Calculated properties

Cu$_{2}$Ho$_{2}$O$_{5}$ (space group No. 33) was studied in r2SCAN, where its separation of the two highest valence bands in the VBM spin channel equals 0.00 eV.

Within r²SCAN+rVV10, VMnCs$_{2}$Se$_{4}$ (space group No. 70) is found to have a separation of the two highest valence bands in the VBM spin channel of 0.00 eV.

Within r2SCAN, Gd$_{2}$Ce$_{5}$O$_{13}$ (space group No. 160) is found to have a separation of the two highest valence bands in the VBM spin channel of 0.00 eV.

Within r2SCAN, Re$_{2}$Pm$_{5}$O$_{12}$ (space group No. 12) is found to have a separation of the two highest valence bands in the VBM spin channel of 0.13 eV.

Within r²SCAN+U+rVV10, WTl$_{2}$I$_{2}$Cl$_{4}$ (space group No. 12) is found to have a separation of the two highest valence bands in the VBM spin channel of 0.03 eV.

AlMnF$_{5}$ (space group No. 15) was studied in r²SCAN+U, where its separation of the two highest valence bands in the VBM spin channel equals 0.65 eV.

CoBaS$_{2}$ (space group No. 11) was studied in r2SCAN, where its separation of the two highest valence bands in the VBM spin channel equals 0.13 eV.

MnRb$_{2}$BrCl$_{5}$ (space group No. 107) was studied in r²SCAN+U+rVV10, where its separation of the two highest valence bands in the VBM spin channel equals 0.00 eV.